First-principles data

Within DFT-r2SCAN, Cr4BC (P4/mbm) is found to have a conventional cell volume of 216.5 Å³ and a number of atoms in the cell of 24.
K2AgSbO4 (I-4, no. 82) was studied in vdW-DF3-opt2, where its conventional cell volume equals 289.9 Å³ and its number of formula units Z equals 2.
Within HSE06+D3, CdIn2SnN4 (I-42m, no. 121) is found to have a conventional cell volume of 241.3 Å³ and a number of atoms in the cell of 16.
Within r2SCAN+rVV10, RhZrSbSe5 (Pm, no. 6) is found to have a conventional cell volume (48 atoms) of 1134 Å³ and a volume per atom of 23.62 Å³.
Within DFT-PBE, Ga2O3 (R-3, no. 148) is found to have a conventional cell volume (hexagonal axes) of 316.6 Å³ and a number of atoms in the cell of 30.
Within r2SCAN+D3(BJ), Ba2H3Br (P-3m1) is found to have a conventional cell volume (Z = 1) of 128.7 Å³.
Within DFT-r2SCAN, Ag6S5 (P1, no. 1) is found to have a conventional cell volume (11 atoms) of 292.5 Å³ and a volume per atom of 26.59 Å³.
Within GFN1-xTB (tight binding), Al6NP3As2 (Pm, no. 6) is found to have a conventional cell volume of 237.4 Å³ and a number of formula units Z of 1.
Sc2YAlO6 (P-6m2, no. 187) was studied in DFT-PBEsol, where its conventional cell volume (10 atoms) equals 121.1 Å³ and its volume per atom equals 12.11 Å³.
Within r2SCAN+rVV10, HfSiS (P4/nmm, no. 129) is found to have a conventional cell volume of 99.00 Å³ and a number of atoms in the cell of 6.
Within DFT-r2SCAN, Sc3S4 (I-43d, no. 220) is found to have a conventional cell volume of 501.5 Å³ and a number of atoms in the cell of 28.
Within DFT-r2SCAN, Zr4RuAlN2 (P-6m2, no. 187) is found to have a conventional cell volume (8 atoms) of 125.9 Å³.
perovskite KMgF3 (Pm-3m, no. 221) was studied in DFT-PBEsol, where its conventional cell volume (5 atoms) equals 63.26 Å³.
Within r2SCAN+D3(BJ), Bi4Sb2Te9 (Cm, no. 8) is found to have a conventional cell volume of 1027 Å³ and a number of atoms in the cell of 30.
Within DFT-r2SCAN, AuBe12 (I4/mmm, no. 139) is found to have a conventional cell volume of 228.3 Å³, a number of formula units Z of 2 and a volume per atom of 8.780 Å³.
CsCu2I3 (Cmcm, no. 63) was studied in DFT-PBE (remark: it relaxed far from the starting structure), where its conventional cell volume (24 atoms) equals 929.0 Å³ and its volume per atom equals 38.71 Å³.